Computed values

Task: estimate the r2SCAN meta-GGA result for orthorhombic SbSeTa8 (space group Pmma).
Answer: total spin moment 0.00 μB per formula unit

Q: What does r²SCAN+U give for CoF3 (space group C2/m)?
A: The net magnetic moment is 0.00 μB per formula unit.

Task: estimate the rVV10 result for rhodochrosite (MnCO3) (space group R-3c) (remark: in its own antiferromagnetic order).
Answer: total magnetic moment 0.00 μB/formula unit

Task: estimate the r2SCAN meta-GGA result for orthorhombic As4Pd4Sr3 (space group Pmmm).
Answer: total spin moment per formula unit 0.00 μB

Q: What does r2SCAN meta-GGA give for monoclinic AuCa3Sn3 (space group C2/m)?
A: The magnetic moment is 0.00 μB/formula unit.

Q: What does r2SCAN meta-GGA give for tetragonal S4TaTl3 (space group I-42d)?
A: The total magnetic moment per formula unit is 0.00 μB.

Task: estimate the r²SCAN+rVV10 result for monoclinic HNaSe2V2 (space group C2/m).
Answer: net magnetic moment 0.00 μB per formula unit

Q: What does r²SCAN+rVV10 give for orthorhombic GeMg3P4Rb2 (space group C222)?
A: The magnetic moment is 0.00 μB/formula unit.